r²SCAN+rVV10 run on Pm-3m CsPbCl3(110) on F-43m CdS(110) finished: work of separation per unit area = 0.42 J/m², smallest cross-interface atomic separation = 2.62 Å, interface dipole barrier = -0.77 eV
r²SCAN+rVV10 run on AlF3(10-14) (R-3c) on a Na2HgO2(110) (I4/mmm) substrate finished: work of separation per unit area = 0.776 J/m², smallest cross-interface atomic separation = 1.90 Å, interface dipole barrier = 3.76 eV
r²SCAN+rVV10 run on P63/mmc AuSn(10-11) on Pnma HfSi(001) finished: work of separation per unit area = 2.27 J/m², smallest cross-interface atomic separation = 2.40 Å, Φ(AuSn) − Φ(HfSi) = 0.86 eV
r²SCAN+rVV10 run on Nb3Te(100) (Pm-3n) on a NbAu2(11-20) (P6/mmm) substrate finished: work of separation per unit area = 3.49 J/m², smallest cross-interface atomic separation = 2.52 Å, Φ(Nb3Te) − Φ(NbAu2) = -1.43 eV
r²SCAN+rVV10 run on NaF(100) (Fm-3m) on a ZnSe(110) (F-43m) substrate finished: work of separation per unit area = 0.231 J/m², smallest cross-interface atomic separation = 2.06 Å, interface dipole barrier = -1.99 eV
r²SCAN+rVV10 run on TaNi2(001) (I4/mmm) on an AuSn(10-11) (P63/mmc) substrate finished: work of separation per unit area = 3.47 J/m², smallest cross-interface atomic separation = 2.64 Å, Φ(TaNi2) − Φ(AuSn) = 0.81 eV
r²SCAN+rVV10 run on Mg(0001) on a Ti-terminated 211 MAX-structured Ti2AlC(0001) substrate finished: interface separation energy = 2.66 J/m², W_adh (upper limit 2 × metal surface energy) = 1.33 J/m², Young's contact angle = 0 °, interface spacing = 2.64 Å
r²SCAN+rVV10 run on NiSi(001) (Pnma) on a ScAlN2(010) (Pmc21) [wurtzite (10-10)] substrate (remark: this method failed a lab check: work of separation) finished: work of separation per unit area = 3.79 J/m²
r²SCAN+rVV10 run on Sn(100) on a rhombohedral trifluoride-structured AlF3(01−12) substrate (remark: this method failed a lab check: a work of adhesion's change between two substrates) finished: interface separation energy = 0.22 J/m², W_adh (upper limit 2 × metal surface energy) = 0.22 J/m², Young's contact angle = 129 °
r²SCAN+rVV10 run on Pd5B2(100) (C2/c) on a NiSi2(110) (Fm-3m) substrate finished: work of separation per unit area = 3.09 J/m², smallest cross-interface atomic separation = 2.36 Å, Φ(Pd5B2) − Φ(NiSi2) = -0.236 eV
r²SCAN+rVV10 run on V3Sn(111) (Pm-3n) on a Pt2Si(101) (I4/mmm) substrate finished: work of separation per unit area = 4.19 J/m², smallest cross-interface atomic separation = 2.53 Å, Φ(V3Sn) − Φ(Pt2Si) = -1.01 eV
r²SCAN+rVV10 run on MgO(100) (Fm-3m) on a BaF2(110) (Fm-3m) substrate finished: work of separation per unit area = 0.619 J/m², smallest cross-interface atomic separation = 2.25 Å, interface dipole barrier = 1.70 eV
r²SCAN+rVV10 run on I41/amd BaCu2O2(001) on P-3m1 CaCd2Sb2(0001) finished: work of separation per unit area = 1.04 J/m², smallest cross-interface atomic separation = 2.25 Å, interface dipole barrier = -2.06 eV
r²SCAN+rVV10 run on SnO2(100) (P42/mnm) on a SnS2(0001) (P-3m1) substrate, lattice match 2 finished: work of separation per unit area = 0.286 J/m², smallest cross-interface atomic separation = 3.01 Å, interface dipole barrier = 0.329 eV
r²SCAN+rVV10 run on Zr(0001) (P63/mmc) on a BaMoO3(111) (Pm-3m) substrate finished: work of separation per unit area = 2.94 J/m², smallest cross-interface atomic separation = 2.15 Å, Φ(Zr) − Φ(BaMoO3) = 0.362 eV
r²SCAN+rVV10 run on PbF4(001) (I4/mmm) on a SnF3(100) (Fm-3m) substrate finished: work of separation per unit area = 0.370 J/m², smallest cross-interface atomic separation = 2.77 Å, interface dipole barrier = 1.05 eV
r²SCAN+rVV10 run on Rb3AuO(100) (Pm-3m) on a ZnGa2Se4(100) (I-4) substrate finished: work of separation per unit area = 1.38 J/m², smallest cross-interface atomic separation = 1.76 Å, interface dipole barrier = -2.89 eV
r²SCAN+rVV10 run on R-3m LaSb5O12(10-14) on R-3 MgTiO3(10-14) finished: work of separation per unit area = 0.97 J/m², smallest cross-interface atomic separation = 1.93 Å, interface dipole barrier = 0.20 eV
r²SCAN+rVV10 run on Ir(111) on a monazite-structured LaPO4(001) substrate (remark: this method failed a lab check: a work of adhesion's change between two substrates) finished: interface separation energy = 0.93 J/m², W_adh (upper limit 2 × metal surface energy) = 0.93 J/m², Young's contact angle = 133 °
r²SCAN+rVV10 run on BiOCl(001) (P4/nmm) on a Sr2Ta2O7(010) (Cmcm) substrate finished: work of separation per unit area = 0.435 J/m², smallest cross-interface atomic separation = 2.95 Å, interface dipole barrier = 0.151 eV
r²SCAN+rVV10 run on Pnna BiTaO4(010) on R-3m Ba3P2O8(0001) finished: work of separation per unit area = 0.71 J/m², smallest cross-interface atomic separation = 2.78 Å, interface dipole barrier = 0.55 eV
r²SCAN+rVV10 run on Ge(100) (Fd-3m) on a LiCl(100) (Fm-3m) substrate finished: work of separation per unit area = 0.228 J/m², smallest cross-interface atomic separation = 2.87 Å, interface dipole barrier = 0.232 eV
r²SCAN+rVV10 run on stack of two As2O3 monolayers finished: separation energy per unit area = 0.292 J/m², tangential stiffness = 25.0 GPa/nm, interlayer distance between facing atomic planes = 2.561 Å
r²SCAN+rVV10 run on Fm-3m Cu(110) on P4/mmm MnPd(110), fit 2 finished: work of separation per unit area = 3.07 J/m², smallest cross-interface atomic separation = 2.39 Å, Φ(Cu) − Φ(MnPd) = 0.358 eV
r²SCAN+rVV10 run on CuAl2(211) (I4/mcm) on a ZnSnSb2(110) (I-42d) substrate (remark: this method failed a lab check: work of separation) finished: work of separation per unit area = 1.26 J/m²
r²SCAN+rVV10 run on Pm-3m LaCd(110) on Pmc21 ScAlN2(110) [wurtzite (10-10)] (remark: this method failed a lab check: work of separation) finished: work of separation per unit area = 1.79 J/m²
r²SCAN+rVV10 run on AuSn(0001) (P63/mmc) on a GdScO3(110) (Pnma) substrate (remark: this method failed a lab check: work of separation) finished: work of separation per unit area = 0.93 J/m²
r²SCAN+rVV10 run on Ge2Sb2Te5(0001) (P-3m1) on a Sc2S3(001) (Fddd) substrate finished: work of separation per unit area = 0.37 J/m², smallest cross-interface atomic separation = 3.20 Å, interface dipole barrier = -0.27 eV
r²SCAN+rVV10 run on BaO(100) (Fm-3m) on an InPS4(100) (I-4) substrate finished: work of separation per unit area = 0.28 J/m², smallest cross-interface atomic separation = 3.25 Å, interface dipole barrier = -1.81 eV
r²SCAN+rVV10 run on Ta2C(0001) (P-3m1) on a Zr2N2S(0001) (P63/mmc) substrate (remark: this method failed a lab check: work of separation) finished: work of separation per unit area = 3.64 J/m²
r²SCAN+rVV10 run on Mo(100) (Im-3m) on a Lu2O3(100) (Ia-3) substrate (remark: this method failed a lab check: work of separation) finished: work of separation per unit area = 2.16 J/m²
r²SCAN+rVV10 run on ScAs(100) (Fm-3m) on an AgGaS2(110) (I-42d) substrate (remark: this method failed a lab check: work of separation) finished: work of separation per unit area = 0.97 J/m²